With LDA, we obtain for SeSiY₂ (P4/mmm) (at the lattice parameters of Sc₂SiSe) a density of states within about 0.2 eV of the Fermi energy of 0.234 states/eV per atom and a ⟨v_F⟩ of 5.702 10⁵ m/s.
With SG4, we obtain for Ta3Pt4Cu (Pmmm) a density of states within about 0.2 eV of the Fermi energy of 0.573 states/eV per atom.